Calculated properties

When tetragonal MnCo2Fe (P4/mmm, No. 123) is calculated with PBEsol (remark: doubtful), the magnetic moment is 0.77 μB/formula unit. We ran r²SCAN+rVV10 on rhombohedral PtLa2I2 (R-3m, No. 166) and found that its magnetic moment is 0.00 μB/formula unit. We ran r2SCAN on trigonal Sn3Co22Pa5 (P3m1, No. 156) and found that its magnetic moment is 26.87 μB/formula unit. When cubic Ni20Ti3P6 (Fm-3m, No. 225) is calculated with PBEsol, the magnetic moment is 0.00 μB/formula unit. We ran r²SCAN+U on PbMoP2O8 (C2/c) and found that its magnetic moment is 0.00 μB/formula unit. We ran r²SCAN+rVV10 on orthorhombic ZnAuNa (Pnma, No. 62) and found that its magnetic moment is 0.00 μB/formula unit. When MgMn2Cl6 (C2/m) is calculated with CAM-B3LYP (remark: not the ground state), the magnetic moment is 10.00 μB/formula unit. When IrCu (Pm-3m) is calculated with optB88-vdW (remark: another spin order may be lower), the magnetic moment is 0.64 μB/formula unit.